Simulation summary

When a Vac_V center in monoclinic lanthanum orthovanadate is calculated with HSE06, the (2+/+) thermodynamic transition level above the valence band edge is 2.05 eV, the (2+/+) thermodynamic transition level below the conduction band edge is 3.10 eV, the (+/0) thermodynamic transition level above the valence band edge is 2.56 eV, the (+/0) thermodynamic transition level below the conduction band edge is 2.59 eV, the (0/-) thermodynamic transition level above the valence band edge is 2.88 eV and the (0/-) thermodynamic transition level below the conduction band edge is 2.27 eV. When Co4Pt5Sb (P4/m) (double counting: fixed, kelvin: 600) is calculated with r2SCAN+DMFT at 600 K with a fixed double counting, the relative DMFT spectral weight of the magnetic ions at the poorer gap edge (taken as 0 for no gap or a gap set by a wide band) is 0.00 %.